{"formula": "molybdenum diselenide (0001) (P6₃/mmc) with a copper(I) bromide (110) (F4̄3m) overlayer", "xc": "r2SCAN+rVV10", "ideal work of separation [J/m^2]": 0.157, "shortest distance across the interface [Å]": 2.43, "interface dipole potential [eV]": 0.408}